Calculated properties

compound  space group  system  method  remark  result
(010) Ag2SnSe3 surface  Imm2  12.6 Å thick film  PET-OMat-S (machine-learned potential)  -  specific surface energy 0.15 J m⁻²
Ir(100) (Fm-3m) deposited on Sr3Ti2O7(001) (I4/mmm)  -  -  r2SCAN+rVV10  -  minimum interfacial distance 2.19 angstrom; interface dipole Δ 3.93 eV
Ni6Cu5Sb  P2/m  -  DFT-r2SCAN  -  colour parameter L* 81; colour parameter a* 1; CIELAB b* (+ yellow, − blue) 5; chroma (C*_ab) 5
KBiTeO6  P312  -  DFT-r2SCAN  -  mean K Bader volume 21.0 Å³; mean Bi Bader volume 13.2 Å³; mean Te Bader volume 8.8 Å³; mean O Bader volume 17.2 Å³
TlSr2Cu2AmO7  Pmm2  -  r2SCAN+U  -  nearest-neighbour Cu–O distance 1.93 angstrom; nearest-neighbour Tl–O distance 2.09 angstrom; nearest-neighbour Am–O distance 2.44 angstrom; nearest-neighbour Sr–O distance 2.51 angstrom
Bi3SbTe6  P21/m  -  DFT-r2SCAN  -  magnetic moment per atom 0.00 μ_B/atom
β-cadmium metaphosphate  -  -  DFT-r2SCAN  -  ΔE_f -2.16 eV atom⁻¹
RhSnSbO6  P4_2nm  -  DFT-r2SCAN  -  ε_∞ (r2SCAN) 5.44
(010) Ho(TeO3)Cl surface  Pnma  O termination above HoTeOCl, from the bulk band edges  DFT-r2SCAN  4f levels left out  surface electron affinity (EA) 3.20 eV
La4MnOSe6  P6_3mc  -  DFT-r2SCAN  -  mean coefficient of linear thermal expansion at 1000 K 14.6 10⁻⁶/K
NiCo2F6  P4_2/mnm  -  r2SCAN+U and HSE06  -  wavenumber of the most intense infrared band 422 cm⁻¹; maximum IR mode intensity 969 km/mol; infrared intensity sum 1976 km/mol; highest polar LO phonon frequency 540 cm⁻¹
Cu2HgIn2S5  Cm  lanthanum-on-mercury substitution  DFT-HSE06  -  trap level E_t − E_v (0/+) 0.74 eV; donor ionization energy (0/+) 0.00 eV
4H-silver  P6_3/mmc  -  DFT-r2SCAN  without LO-TO splitting  ω_max(Γ) 164 cm⁻¹
MgPd6Ag2  P4_2/mnm  -  DFT-r2SCAN  -  Re(ε) at 633 nm -9.0; ε_2 at 633 nm 17
olivine-type Mg2SiS4  -  -  DFT-r2SCAN  without LO-TO splitting  ω_max(Γ) 565 cm⁻¹
GaAl4As5  Cmc2_1  -  DFT-HSE06  -  ΔE_f -0.57 eV atom⁻¹